Calculated properties

Q: What does r2SCAN, against HSE06's band edges give for a V_O center in BaHf(BO3)2 (R-3c)?
A: The donor transition level below the conduction band minimum is 3.05 eV, the EA − EV is 5.40 eV and the deepest defect level measured from the nearest band edge is 3.05 eV.